lead hafnate (R3m, #160) by DFT (PBEsol) → cell volume (hexagonal axes, Z = 3) 211.4 Å³
rock-salt indium nitride (Fm-3m, #225) by DFT (PBEsol) → cell volume 99.92 Å³, number of formula units Z 4
Cs2CdSe2O6 (R-3m, #166) by DFT (r2SCAN) → cell volume (hexagonal axes) 619.1 Å³, number of formula units Z 3, volume per atom 18.76 Å³
Sc2Dy3S7 (C2/m, #12) by DFT (r2SCAN) → cell volume (Z = 2) 507.6 Å³, volume per atom 21.15 Å³
Pb2Si2GeC3 (Amm2, #38) by PET-MAD-S 1.6 (machine-learned potential) → cell volume (Z = 2) 276.2 Å³
Sn8AgSb (C222, #21) by DFT (PBE) → cell volume (20 atoms) 576.4 Å³, volume per atom 28.82 Å³
CoZn2 (I41/amd) by DFT (r2SCAN) → cell volume (Z = 8) 304.3 Å³
Zr2WTaS8 (P3m1, #156) by rVV10 → cell volume (12 atoms) 252.6 Å³
Ga2ZnSiAs4 (P-42m, #111) by r2SCAN+rVV10 → cell volume (Z = 1) 174.8 Å³, volume per atom 21.85 Å³
BNH2Br2 (Cmc2_1, #36) by r2SCAN+rVV10 → cell volume (Z = 4) 395.0 Å³, volume per atom 16.46 Å³
Sr4Mn3O9 (P-6) by r2SCAN+U → cell volume (Z = 1) 220.6 Å³
BeHg4Se5 (I-4, #82) by r2SCAN+rVV10 → cell volume (Z = 2) 519.2 Å³, volume per atom 25.96 Å³
HgCo3Mn4O12 (Im-3) by PBE+U → cell volume (40 atoms) 412.0 Å³, volume per atom 10.30 Å³
TiCo3Ir2Al2 (P-4m2) by DFT (r2SCAN) → cell volume (8 atoms) 103.7 Å³
SnGe3Te4 (R3m, #160) by PET-OMat-S (machine-learned potential) → cell volume (hexagonal axes) 718.6 Å³, number of formula units Z 3, volume per atom 29.94 Å³
NiCdTe (F-43m, #216) by DFT (r2SCAN) → cell volume 241.3 Å³, number of formula units Z 4
Ni4Y3GdSb4 (P-43m, #215) by MACE-MPA-0 (machine-learned potential) → cell volume (Z = 1) 260.5 Å³, volume per atom 21.71 Å³
Ag2BaSi2 (I4/mmm, #139) by hybrid DFT (HSE06) → cell volume (Z = 2) 218.4 Å³, volume per atom 21.84 Å³
CdSn3S4 (Pm-3m, #221) by DFT-LDA → cell volume (Z = 1) 177.1 Å³
IrPd2Sb (Fm-3m, #225) by DFT (r2SCAN) → cell volume (Z = 4) 258.7 Å³
Y2O2Te (I4/mmm) by DFT (r2SCAN) → cell volume (10 atoms) 191.9 Å³, volume per atom 19.19 Å³
PrCs3N2 (P-42_1m, #113) by DFT (r2SCAN) → cell volume (Z = 4) 1506 Å³, volume per atom 62.75 Å³
TiCdN2 (Pna2_1, #33) by DFT (r2SCAN) → cell volume 224.3 Å³, number of formula units Z 4
tungsten phosphide (P6_3mc, #186) by DFT (r2SCAN) → cell volume 65.41 Å³, number of formula units Z 2, volume per atom 16.35 Å³
Ga3AlNa4P4H4 (Cm, #8) by DFT (PBEsol) → cell volume 544.1 Å³, number of formula units Z 2
Pb2MgSSe2 (Cmc2_1, #36) by PET-MAD-S 1.6 (machine-learned potential) → cell volume (Z = 4) 662.7 Å³
Sc2Se2Te (Immm, #71) by DFT (r2SCAN) → cell volume 271.3 Å³, number of formula units Z 2
Zn2SeS (P-4m2) by DFT (PBE) → cell volume 86.98 Å³, number of formula units Z 1
Ni2Au2Sn3 (Amm2) by DFT (PBEsol) → cell volume 261.0 Å³, number of formula units Z 2, volume per atom 18.64 Å³
Pb3SnGeSi (Cm, #8) by DFT (PBEsol) → cell volume 390.7 Å³, number of formula units Z 2
Zn4N (Pm-3m) by DFT (PBEsol) → cell volume 69.02 Å³, number of formula units Z 1
rhombohedral antimony by optB86b-vdW → cell volume (hexagonal axes) 186.1 Å³, number of atoms in the cell 6